## Sb3AsTe6 (P21/m), (10-2) surface, ending in Te over Te and Te
r2SCAN+rVV10 results
surface energy: 0.18 J/m2

## zircon-type tantalum orthoborate, (1 1 2) surface plane
r2SCAN results
surface energy: 1.10 J/m2

## CdHg₂Te₂Se (Cmc2₁), (1 1 0) surface plane, Cd termination above HgTeSe
r2SCAN+rVV10 results
surface energy: 0.31 J/m2

## Zn₄CuAu₂ (R-3m), (0001) surface plane, thickness t = 13.6 Å
PBEsol results
surface energy: 0.94 J/m2

## Be2PoTe (Pna21), (100) surface
r2SCAN+rVV10 results
surface energy: 0.48 J/m2

## CaAlSiH (P3m1), (11-20) surface, 4.1 Å film
AM05 results
surface energy: 1.03 J/m2

## β-tin difluoride (P2₁2₁2₁), (0 0 1) surface plane, F termination above Sn
r2SCAN results
surface energy: 0.25 J/m2

## Sn₃InMgCs₃ (Pnma), (0 1 1) surface plane
r2SCAN results
surface energy: 0.16 J/m2